First-principles data

Crystal & Space group & Case & Theory & Remark & Result & experimental value \\
\hline
Hf3Au4Sn4 & I-42m & - & r2SCAN & - & CBM effective mass 0.55 m_e & - \\
AgCu6VMo5O24 & P1 & - & r2SCAN+U & - & per-atom electron population of the occupied Ag(4d) states 9.8; occupied Ag 4d band center relative to the valence band maximum -1.79 eV; per-atom electron population of the occupied Cu(3d) states 9.1; occupied Cu 3d band center relative to the valence band maximum -4.28 eV; per-atom electron population of the occupied V(3d) states 2.9; occupied V 3d band center relative to the valence band maximum -3.95 eV & - \\
Hg2Cd2ZnTe5 (mercury cadmium zinc telluride) & #119 & at T = 300 K & r2SCAN+rVV10 & - & Λ_median of heat-carrying phonons 7.3 nm; κ-weighted median phonon speed 1.2 km s⁻¹; median lifetime of heat-carrying phonons 6.5 ps & - \\
tungstenite (WS2) & #194 & [11-20]–[0001] shear strain: +2.25% & r2SCAN+D3(BJ) & - & frequency of the lowest Γ-point optical mode (negative values denote imaginary frequencies) 24.42 1/cm & - \\
Ba2SiSe4 & #11 & Va_Se defect, crystallographic site 4f, (x, y, z) = (0.01, 0.51, 0.28) & r2SCAN+rVV10 with HSE06 band edges & further charges may be stable & zero-phonon transition energy for electron capture by the q = +1 defect 2.21 eV; relaxation energy for electron capture in charge state +1 0.95 eV; mean phonon energy E_ph for capture of an electron by the +1 charge state 29 meV; lower-bound estimate of the Huang–Rhys parameter S for electron trapping in charge state +1 32.4; classical NMP barrier (e⁻ capture, initial charge state +1) 0.42 eV; luminescence band maximum for radiative capture of an electron by the defect with charge +1 1.27 eV & - \\
Cs2CaMgSb2 & P-4m2 & - & r2SCAN+rVV10 & - & formation energy -0.89 eV atom⁻¹ & - \\
C8H12N4 & P-1 & - & HSE06+BSE & - & binding energy E_b of the lowest-energy direct exciton 3.662 eV & - \\
SrPd2O4 (strontium palladium oxide) & #88 & - & r2SCAN & - & formation energy -1.31 eV atom⁻¹ & - \\
Sr2LaSb3O11 & #201 & - & r2SCAN & - & formation energy -2.27 eV atom⁻¹ & - \\
TiSnO4 (titanium tin oxide) & #65 & spin-restricted & r2SCAN & - & computed minimum vertical gap between the valence and conduction bands 2.21 eV & - \\
Y3CuSnS7 (yttrium copper tin sulfide) & #173 & electron transport & r2SCAN with spin–orbit coupling & - & thermoelectric power (TEP) at 900 K with doping of 1e+18 per cubic centimetre -687 uV/K; thermoelectric power (TEP) at 900 K with doping of 1e+19 per cubic centimetre -489 uV/K; thermoelectric power (TEP) at 900 K with doping of 1e+20 per cubic centimetre -292 uV/K; thermoelectric power (TEP) at 900 K with doping of 1e+21 per cubic centimetre -104 uV/K & - \\
Sc-Mg-Pt compound ScMg8Pt6 & #148 & - & r2SCAN & - & maximum ρλ over the transport axes 18.7 ×10⁻¹⁶ Ω m² & - \\
Dy3CuGeSe7 & #173 & Mg_Cu defect, at the chemical potential limit most favorable to the defect & r2SCAN with HSE06 band edges & - & formation energy (charge +1, Fermi level at VBM) -0.24 eV; formation energy (charge 0, Fermi level at VBM) 1.77 eV & - \\
CdN3 & P21/c & at 4 GPa & HSE06+D3 & - & computed lowest direct bandgap 1.400 eV & - \\
Ba3SrSn2O6 (barium strontium tin oxide) & #164 & - & r2SCAN & - & volumetric elastic modulus 62 GPa & - \\
In2Te3 (indium telluride) & #44 & - & r2SCAN+rVV10 & - & hole effective mass along [100] 0.27 m_e; m_h* along c 1.1 m_e; hole effective mass along the b axis 8.1 m_e & In2Te3 (F-43m): hole mass 1.23 m_e (300 K); In2Te3 (α, cubic, F-43m): hole mass 1.1 m_e \\